DFT results

We ran r2SCAN+rVV10 on rock-salt NpSb and found that its permittivity at 633 nm (ε1) is 8.1 and its permittivity at 633 nm (ε2) is 11.
We ran r²SCAN on Ag4Au3In (C2/m) and found that its calculated band gap with spin-orbit coupling is 0.00 eV.
When Mg2InTaO6 (R3) is calculated with r2SCAN+rVV10, the volume is 11.1 Å³ per atom.
When Sr₆MgRu₂O₁₂ (C2/m) is calculated with r²SCAN, the rms displacement along one axis at 0 K (Sr) is 0.040 Å, the rms displacement along one axis at 0 K (Mg) is 0.047 Å, the rms displacement along one axis at 0 K (Ru) is 0.029 Å and the rms displacement along one axis at 0 K (O) is 0.060 Å.